Calculated properties

## AgPd4Sr (#216)
r²SCAN results
cell volume V: 442.4 Å³
number of atoms in the cell: 24

## TiUCsTe5 (#51)
GGA-PBEsol results
cell volume V: 510.7 Å³
number of formula units Z: 2

## Cd3Zr (#221)
r2SCAN+rVV10 results
cell volume V: 83.37 Å³
number of atoms in the cell: 4

## Ba3O2S (#139)
SevenNet-0 (machine-learned potential) results
cell volume V (Z = 2): 318.5 Å³
volume per atom: 26.54 Å³

## Si8GeCSn6 (#38)
GGA-PBE results
cell volume V (32 atoms): 771.9 Å³

## TaCoCa2O6 (#14)
r2SCAN+U results
cell volume V (Z = 2): 220.6 Å³
volume per atom: 11.03 Å³

## PdCs2H6 (#225)
PET-MAD-S 1.6 (machine-learned potential) results
cell volume V: 722.9 Å³
number of formula units Z: 4

## α-Cd3P2 (#137)
BEEF-vdW results
cell volume V: 998.4 Å³
number of atoms in the cell: 40